Computed values

triclinic C$_{12}$H$_{14}$ClNO$_2$S [#2]
functional: r2SCAN+rVV10 shifted to the HSE06 gap
refractive index n (λ → ∞): 1.77
optical permittivity ε$_{opt}$: 3.12
index of refraction n for 589 nm light: 1.82
birefringence in the long-wavelength limit: 0.427
birefringence at 589 nm: 0.500
Abbe's number: 20

orthorhombic TiWN$_3$ (titanium tungsten nitride) [#63], spin-unpolarized
functional: r²SCAN
formation energy: -0.88 eV atom⁻¹

orthorhombic K$_2$LiAlP$_2$ (potassium lithium aluminum phosphide) [#72], hydrogen interstitial defect (H$_\text{i}$), growth conditions most conducive to defect formation
functional: r2SCAN with HSE06 band edges
energy of defect formation with the Fermi level at the gap centre: 1.61 eV

orthorhombic Ir$_2$RhAl$_3$ intermetallic [#65]
functional: r²SCAN
volume per atom: 13.3 Å3/atom

Sr2O(CN2) [R-3m], interstitial O
functional: HSE
remark: further charges may be stable
(0/2-) thermodynamic transition level above the valence band edge: 2.51 eV
(0/2-) thermodynamic transition level below the conduction band edge: 2.41 eV

tetragonal CaMg$_4$Zn$_2$ intermetallic [#136]
functional: r²SCAN
bandwidth of hyperbolic dispersion: 0.00 eV
avg. Im ε$_{inter}$ for λ from 800 to 2500 nm: 59

RaMg2SeS2 [Immm]
functional: PET-MAD-S 1.6 (machine-learned potential)
volume per atom: 25.2 Å3/atom

orthorhombic HfPtGe (hafnium platinum germanide) [#62], (101) facet
functional: GGA-PBEsol
surface energy: 2.01 J m⁻²

tetragonal ZrNbMn$_2$ intermetallic [#123]
functional: r²SCAN
number of 4d electrons per zirconium atom in filled states: 3.2
normalized first moment of the occupied Zr 4d projected density of states about E$_F$: -1.68 eV
number of 4d electrons per niobium atom in filled states: 4.5
normalized first moment of the occupied Nb 4d projected density of states about E$_F$: -2.24 eV
number of 3d electrons per manganese atom in filled states: 5.7
normalized first moment of the occupied Mn 3d projected density of states about E$_F$: -2.47 eV

TiMo2Si2C5 [P3m1]
functional: AM05
formation energy: 0.15 eV atom⁻¹

cubic FeCoRhGa intermetallic [#216]
functional: r²SCAN
Drude plasma frequency: 5.42 eV
r.m.s. Fermi speed: 8.66 ×10⁵ m/s
ρ·λ: 15.0 ×10⁻¹⁶ Ω m²
spin polarization of the current: 100 %

orthorhombic CuPd$_2$PtO$_6$ (copper palladium platinum oxide) [#65]
functional: r²SCAN
Θ$_{CW}$: 52 K